Calculated properties

r2SCAN gives CdRhHo4 (F-43m) (remark: metallic, and in good metals electrons carry most of the heat) a B/G ratio of 2.20, a speed of sound (longitudinal) of 3.29 km s⁻¹, a shear wave velocity of 1.75 km s⁻¹, a mean acoustic wave velocity of 1.95 km s⁻¹, a Debye temperature θ_D of 198 K and a κ_L,min of 0.44 W m-1 K-1.
r2SCAN gives Ir2PrGe2 (P4/nmm) (remark: metallic, and in good metals electrons carry most of the heat) a B/G ratio of 2.83, a speed of sound (longitudinal) of 4.51 km s⁻¹, a shear wave velocity of 2.21 km s⁻¹, a mean acoustic wave velocity of 2.48 km s⁻¹, a Debye temperature θ_D of 280 K and a κ_L,min of 0.71 W m-1 K-1.
r2SCAN predicts that SrCu3O4 (Pm-3n) has a B/G ratio of 1.99, a speed of sound (longitudinal) of 6.45 km s⁻¹, a shear wave velocity of 3.53 km s⁻¹, a mean acoustic wave velocity of 3.94 km s⁻¹, a Debye temperature θ_D of 521 K and a κ_L,min of 1.5 W m-1 K-1.
r2SCAN gives In3Fe2La3 (C2/m) (remark: metallic, and in good metals electrons carry most of the heat) a B/G ratio of 2.18, a speed of sound (longitudinal) of 3.49 km s⁻¹, a shear wave velocity of 1.86 km s⁻¹, a mean acoustic wave velocity of 2.08 km s⁻¹, a Debye temperature θ_D of 209 K and a κ_L,min of 0.46 W m-1 K-1.